Calculated properties

[r2SCAN] Ca2PtH4 (space group Pmmn): NN Pt–H separation = 1.65 Å, NN Ca–H separation = 2.45 Å
[r2SCAN] Tl2PbCr2O8 (space group R-3m): NN Cr–O separation = 1.62 Å, NN Pb–O separation = 2.58 Å, NN Tl–O separation = 2.61 Å
[r2SCAN] Sm₅Tl₃ (space group I4/mcm): nearest-neighbour spacing d(Sm–Sm) = 3.12 Å, nearest-neighbour spacing d(Tl–Tl) = 3.12 Å, NN Sm–Tl separation = 3.21 Å
[r2SCAN] GdNiIn₂ (space group Cmcm): NN Ni–In separation = 2.66 Å, NN Gd–Ni separation = 2.91 Å